Simulation summary

Compound  Space group  Case  Theory  Result
Al4 Ir1 Re1  No. 22  -  r2SCAN  bulk modulus B0 196 GPa
Cu1 Na1 S3 Zr1  No. 63  Nb substitutional on Zr (NbZr)  r2SCAN with HSE06 band edges  ZPL energy for hole capture by the 0 charge state 0.80 eV; lattice reorganization energy λ (h⁺ capture, initial q = 0) 0.36 eV; average vibrational quantum for hole capture by a center of charge 0 27 meV; lower limit of the Huang-Rhys parameter for hole capture at q = 0 13.1; classical nonradiative hole-trapping barrier (defect charge 0 before capture) 0.14 eV; luminescence band maximum for radiative capture of a hole by the defect with charge 0 0.44 eV